- Y2ThSbO4 (P4/mmm): r²SCAN+rVV10 width of the transparency window above the lowest plasmon 0.96 eV, width of the hyperbolic energy window 1.65 eV, CIE 1976 a,b chroma 32, L* 40, a* 30, CIELAB b* -10
- SrNi2Sb2 (strontium nickel antimonide) (I4/mmm): r²SCAN+rVV10 width of the transparency window above the lowest plasmon 0.00 eV, width of the hyperbolic energy window 0.00 eV, CIE 1976 a,b chroma 16, L* 75, a* 2, CIELAB b* 16
- CsInI3 (cesium indium iodide) (Pm-3m): r²SCAN+rVV10 width of the transparency window above the lowest plasmon 0.92 eV, width of the hyperbolic energy window 0.00 eV, CIE 1976 a,b chroma 6, L* 42, a* -2, CIELAB b* -5
- Ba3Pt4Sb2 (barium platinum antimonide) (P-62m): r²SCAN+rVV10 width of the transparency window above the lowest plasmon 0.00 eV, width of the hyperbolic energy window 0.00 eV, CIE 1976 a,b chroma 5, L* 74, a* -4, CIELAB b* 4
- intermetallic Li2YBi2 (P-3m1): r²SCAN+rVV10 width of the transparency window above the lowest plasmon 0.00 eV, width of the hyperbolic energy window 0.00 eV, CIE 1976 a,b chroma 5, L* 64, a* -3, CIELAB b* 4
- intermetallic Rb2Au (Fm-3m): DFT (r2SCAN) width of the transparency window above the lowest plasmon 0.77 eV, width of the hyperbolic energy window 0.00 eV, CIE 1976 a,b chroma 87, L* 77, a* -17, CIELAB b* 85
- Hf2TaN4 (I4/mmm): DFT (r2SCAN) width of the transparency window above the lowest plasmon 0.00 eV, width of the hyperbolic energy window 0.00 eV, CIE 1976 a,b chroma 8, L* 61, a* -6, CIELAB b* -5